DFT results

Formula  Space group  Method  Remark  Result
monoclinic potassium barium copper sulfide (K₃BaCu₇S₆)  #12  r2SCAN + spin-orbit coupling  The undoped crystal's own electrons and holes change the coefficient by 10 μV/K or more up to 10¹⁸ per cm³ at 300 K, up to 10¹⁹ at 600 K and up to 10²⁰ at 900 K, and the second set's often at heavier doping and lower temperature too. Those values, of which some even have their sign reversed, hang on the gap, and on giving electrons and holes the same relaxation time. r2SCAN usually makes a gap too narrow. HSE06 gives these bands a gap of 1.12 eV  σ/τ in the direction of maximum conductivity at zero doping and T = 300 K 0.010 ×10¹⁸ per Ω m s; σ/τ in the direction of maximum conductivity at zero doping and T = 600 K 0.56 ×10¹⁸ per Ω m s; σ/τ in the direction of maximum conductivity at zero doping and T = 900 K 2.5 ×10¹⁸ per Ω m s; undoped conductivity-to-relaxation-time ratio in the second most conductive principal direction at 300 K 0.010 ×10¹⁸ per Ω m s; undoped conductivity-to-relaxation-time ratio in the second most conductive principal direction at 600 K 0.55 ×10¹⁸ per Ω m s; undoped conductivity-to-relaxation-time ratio in the second most conductive principal direction at 900 K 2.4 ×10¹⁸ per Ω m s
rhombohedral lithium barium cadmium germanide (Li₂BaCd₂Ge₂)  #166  HSE06 + spin-orbit coupling  -  ratio of electrical conductivity to relaxation time at 300 K without doping 140 ×10¹⁸ per Ω m s; ratio of electrical conductivity to relaxation time at 600 K without doping 140 ×10¹⁸ per Ω m s; ratio of electrical conductivity to relaxation time at 900 K without doping 140 ×10¹⁸ per Ω m s
orthorhombic barium tin sulfide (BaSnS₃)  #62  r2SCAN + spin-orbit coupling  The undoped crystal's own electrons and holes change the coefficient by 10 μV/K or more up to 10¹⁸ per cm³ at 900 K, and the second set's often at heavier doping and lower temperature too. Those values hang on the gap, and on giving electrons and holes the same relaxation time. r2SCAN usually makes a gap too narrow  undoped conductivity σ along lattice vector a divided by scattering time τ at 600 K 0.00014 ×10¹⁸ per Ω m s; undoped conductivity σ along lattice vector a divided by scattering time τ at 900 K 0.0094 ×10¹⁸ per Ω m s; intrinsic b-axis conductivity normalised by the relaxation time τ at 600 K 0.00026 ×10¹⁸ per Ω m s; intrinsic b-axis conductivity normalised by the relaxation time τ at 900 K 0.019 ×10¹⁸ per Ω m s; undoped electrical conductivity over relaxation time along the c axis at 600 K 2.8e-05 ×10¹⁸ per Ω m s; undoped electrical conductivity over relaxation time along the c axis at 900 K 0.0019 ×10¹⁸ per Ω m s
cubic Ag2O  Pn-3m  HSE06 + spin-orbit coupling  -  ratio of electrical conductivity to relaxation time at 600 K without doping 0.00021 ×10¹⁸ per Ω m s; ratio of electrical conductivity to relaxation time at 900 K without doping 0.011 ×10¹⁸ per Ω m s